Computed values

We ran r2SCAN on intermetallic Mg₄Zn₂Ga₅ (P2/m) and found that its average QTAIM atomic volume of Mg is 6.4 Å3, its average QTAIM atomic volume of Zn is 22.0 Å3 and its average QTAIM atomic volume of Ga is 25.1 Å3. We ran r2SCAN+rVV10 on intermetallic K₄BeBi₂ (R3̄m) and found that its average QTAIM atomic volume of K is 27.1 Å3, its average QTAIM atomic volume of Be is 8.4 Å3 and its average QTAIM atomic volume of Bi is 81.2 Å3. When silver nickel scandium fluoride (AgNiScF₆) (P3̄1c) is calculated with r2SCAN+U, the average QTAIM atomic volume of Ag is 20.3 Å3, the average QTAIM atomic volume of Ni is 8.9 Å3, the average QTAIM atomic volume of Sc is 8.2 Å3 and the average QTAIM atomic volume of F is 14.9 Å3. When intermetallic NbPt₆Ag (P4/mmm) is calculated with r2SCAN, the average QTAIM atomic volume of Nb is 11.3 Å3, the average QTAIM atomic volume of Pt is 16.6 Å3 and the average QTAIM atomic volume of Ag is 13.8 Å3. We ran r2SCAN+rVV10 on sodium lithium hafnium telluride (Na₃LiHf₂Te₆) (C2/m) and found that its average QTAIM atomic volume of Na is 9.9 Å3, its average QTAIM atomic volume of Li is 4.2 Å3, its average QTAIM atomic volume of Hf is 15.0 Å3 and its average QTAIM atomic volume of Te is 45.9 Å3. When intermetallic Ti₂Zn (Cmcm) is calculated with r2SCAN, the average QTAIM atomic volume of Ti is 14.8 Å3 and the average QTAIM atomic volume of Zn is 18.6 Å3. We ran r2SCAN+rVV10 on C₁₀H₉NO₄ (P1̄) and found that its average QTAIM atomic volume of C is 9.8 Å3, its average QTAIM atomic volume of H is 5.3 Å3, its average QTAIM atomic volume of O is 16.3 Å3 and its average QTAIM atomic volume of N is 6.7 Å3. When MgRhTe (F-43m) is calculated with r2SCAN, the average QTAIM atomic volume of Mg is 6.0 Å3, the average QTAIM atomic volume of Rh is 24.2 Å3 and the average QTAIM atomic volume of Te is 29.9 Å3.